DFT results

- NbSiAs in P4/nmm: r2SCAN meta-GGA elastic constant C11 303 GPa, elastic constant C12 88.5 GPa, elastic constant C13 84.3 GPa, elastic constant C33 317 GPa, elastic constant C44 80.3 GPa, elastic constant C66 148 GPa